In2BiSe in I41/amd, tetragonal; r2SCAN+rVV10; volume of the unit cell 438.6 Å³; number of atoms in the cell 16; volume per atom 27.41 Å³
InGaSbP in R3m, rhombohedral; GGA-PBE; volume of the unit cell (hexagonal axes) 338.0 Å³; number of formula units Z 3
Mn2FeRh2CoAl2 in P-4m2, tetragonal; r²SCAN (remark: doubtful); volume of the unit cell 104.7 Å³; number of formula units Z 1
GaHf2NbO8 in I-4, tetragonal; PET-OMat-S (machine-learned potential); volume of the unit cell (24 atoms) 263.9 Å³
YbNiAl2 in Cmcm, orthorhombic; r²SCAN; volume of the unit cell (16 atoms) 281.3 Å³
Cd2Zn3S3Se2 in R3m, rhombohedral; SevenNet-l3i5 (machine-learned potential); volume of the unit cell (hexagonal axes, 30 atoms) 718.7 Å³
Lu5Nd3VCd3 in P63mc, hexagonal; GGA-PBE; volume of the unit cell 661.2 Å³; number of atoms in the cell 24
MgCd2S2Se in P3m1, trigonal; MACE-MPA-0 (machine-learned potential); volume of the unit cell (Z = 1) 159.5 Å³; volume per atom 26.59 Å³
TaMo4 in P-1, triclinic; PET-MAD-S 1.6 (machine-learned potential); volume of the unit cell 80.78 Å³; number of formula units Z 1
NbS2 (niobium disulphide) in P-6m2, hexagonal; r2SCAN+rVV10; volume of the unit cell (3 atoms) 64.53 Å³; volume per atom 21.51 Å³
B2 TiRu in Pm-3m; r²SCAN; volume of the unit cell (Z = 1) 28.95 Å³; volume per atom 14.47 Å³
Ba2In2SnN4 in P21/m; r²SCAN; volume of the unit cell (72 atoms) 1582 Å³